Computed values

La2Pd3In5 (Cmc21) / r2SCAN meta-GGA / energy above hull: 4 meV/atom / cohesive energy: 3.97 eV/atom / states at Fermi level: 0.54 per eV per atom / unenhanced Sommerfeld coefficient: 12.8 mJ/(mol K²) / density: 8.48 g/cm³